Compound  Space group  Functional  Net moment [μB per atom]
trigonal TlNi₂S₃  P3̄m1, No. 164  r2SCAN+rVV10  0.00